Simulation summary

## β-Ga2O3 (001)/ScNi2Ga interface
r²SCAN results
specific interface energy γ_i: -0.41 J/m²